Crystal; Space group; Method; Result
Pb4TaNbO9; P3c1, trigonal; MACE-MPA-0 (machine-learned potential); "conventional cell volume 509.9 Å³; number of atoms in the cell 30"
ZrTa2Tc3; P4/mmm, tetragonal; DFT (r2SCAN); "volume of the unit cell 98.70 Å³; number of atoms in the cell 6; volume per atom 16.45 Å³"
Ca4H6BrCl; C2/m, monoclinic; r2SCAN+D3(BJ); unit cell volume (Z = 2) 340.3 Å³
gallium; Fm-3m, cubic; DFT (PBE); "volume of the unit cell (4 atoms) 75.73 Å³; volume per atom 18.93 Å³"
NiP2O6; C2/c; r2SCAN+U; "unit cell volume 832.3 Å³; number of formula units Z 8; volume per atom 11.56 Å³"
CoCr2Se4; C2/m, monoclinic; DFT (r2SCAN); unit cell volume (14 atoms) 265.9 Å³
PrCrO4; I41/amd; PET-OMat-S (machine-learned potential); unit cell volume (Z = 4) 360.8 Å³
Sr3ZnRu2O9; P21/c; DFT (r2SCAN); "unit cell volume 733.8 Å³; number of formula units Z 4; volume per atom 12.23 Å³"
NbMoTe3I; Pmmn, orthorhombic; r2SCAN+rVV10; "unit cell volume (Z = 4) 642.2 Å³; volume per atom 26.76 Å³"
Sc6Al2O; Fm-3m; DFT (r2SCAN); "unit cell volume 688.7 Å³; number of formula units Z 4"
C2H8N2; P21/c, monoclinic; r2SCAN+D3(BJ); "unit cell volume (24 atoms) 162.7 Å³; volume per atom 6.778 Å³"
Al3PAsSb; P3m1; DFT (PBEsol); cell volume (6 atoms) 144.3 Å³
NdAgSn; P63mc, hexagonal; DFT (PBEsol); "volume of the conventional unit cell (6 atoms) 147.3 Å³; volume per atom 24.54 Å³"
niobium disulfide; R-3m, rhombohedral; GFN1-xTB (tight binding); "cell volume V (hexagonal axes, Z = 3) 144.5 Å³; volume per atom 16.06 Å³"
Nb2Ru5Co; Pmmm; PET-OMat-S (machine-learned potential); cell volume V (Z = 1) 115.3 Å³
Ca2NiZn2; Ibam, orthorhombic; DFT (r2SCAN); "unit cell volume 473.6 Å³; number of atoms in the cell 20"